Calculated properties

crystal; space group; system; method; remark; result
Y3InP; Pnma; -; r2SCAN+rVV10; -; "electric field gradient (EFG) Vzz at indium nuclei 14.5 ×10²¹ V/m²; In quadrupolar asymmetry parameter ηQ 0.27; magnitude of CQ(In) 271 MHz; highest In NQR frequency 44.9 MHz; electric field gradient (EFG) Vzz at phosphorus nuclei 0.90 ×10²¹ V/m²; P quadrupolar asymmetry parameter ηQ 0.11"
CsErS2; R-3m; -; r2SCAN+rVV10; -; heat of formation -2.18 eV atom⁻¹
Zr2BeGeTe; P-6m2; -; r2SCAN+rVV10; -; net magnetization 0.00 μ_B/atom
Mg2SnSiAs4; I-4; ε_biax = -1% in the (100) plane; r2SCAN meta-GGA; -; effective mass of electrons 0.15 m₀
Cs2PbCl6; Fm-3m; -; r2SCAN+rVV10; -; bulk modulus B 15 GPa
KAgO; I4/mmm; O monovacancy (V_O); HSE06 hybrid DFT; further charges may be stable; "(+/0) thermodynamic transition level above the valence band edge 0.74 eV; (+/0) thermodynamic transition level below the conduction band edge 2.20 eV"
TlPb3Se4; Pm-3m; -; r2SCAN+rVV10; -; heat of formation -0.58 eV atom⁻¹
ScHf2P; Cmcm; -; r2SCAN meta-GGA; -; "modulus of the Sc atomic spin moment with SO coupling 0.18 μ_B; total spin moment (SOC included) 0.76 μB per formula unit"
60Ta2O5–22.4TiO2–17.6HfO2 glass (mol%); -; -; r2SCAN+rVV10; a learned potential made the glass; "average Z*(Hf) 5.35 e; average Z*(O) -2.53 e; average Z*(Ta) 6.28 e; average Z*(Ti) 5.02 e"
Mn2CoGe; P4/mmm; -; r2SCAN meta-GGA; -; "worst-axis resistivity scaling figure of merit ρ0 × λ 15.3 ×10⁻¹⁶ Ω m²; transport spin polarization 88 %"
BiAuOSe; P21; -; r2SCAN meta-GGA; -; bulk modulus B 20 GPa
N2H3I3; P2_1/m; -; HSE06 hybrid DFT; -; "calculated minimum direct band gap 1.73 eV; bandgap calculated with spin–orbit coupling (SOC) 1.45 eV; calculated minimum direct band gap with spin-orbit coupling 1.76 eV"
Pm-3m TiIr3 (110)/P-4m2 HgCdTe2 (100) [zincblende (110)] junction; -; -; r2SCAN+rVV10; this method failed a lab check: work of separation; interfacial work of separation 2.17 J m⁻²
P-6m2 MoP(10-11) on I-42m Cu2HgSiTe4(110); -; -; r2SCAN+rVV10; -; "shortest interfacial contact distance 2.40 Å; interfacial dipole shift -0.28 eV"
C17H18O3; P-1; -; r2SCAN+rVV10; -; "valence-band hole effective mass at an angle of 2° to a 3.0 m₀; hole effective mass mh* at 13° to the [011] axis 32 m₀"
YRhZnSi2; I-4m2; -; r2SCAN meta-GGA; -; mean interband ε″ (800–2500 nm) 30